Calculations on O vacancy in MgZnO2 (Pmc21) (site 2a at 0 0.16 0.62, in the growth that favours it most) with r²SCAN with HSE06 band edges (remark: further charges may be stable) yield an E_f(q = +2, EF = E_VBM) of -2.69 eV, an E_f(q = +1, EF = E_VBM) of -0.35 eV and an E_f(q = 0, EF = E_VBM) of 1.87 eV.
Calculations on ML WSe2 contacted by TaS2 with r²SCAN+rVV10 yield an ideal work of separation (unrelaxed) of 0.374 J m⁻², a vertical separation dz at the interface of 3.18 Å, a WF of the contact of 6.13 eV and a shift of the vacuum level caused by the 2D overlayer of -0.729 eV.
Calculations on Ba3MgGe2 (Ibam) with DFT-r2SCAN yield a shear modulus G of 15.4 GPa, a tensile modulus of 38.4 GPa, a negative ratio of transverse to axial strain of 0.25, a calculated density of 4.57 g/cm³, an incompressibility K of 25.3 GPa and a universal anisotropy of 0.59.
With DFT-r2SCAN, we obtain for Cu5Zn3 (Cmmm) an enthalpy of formation of -0.09 eV atom⁻¹.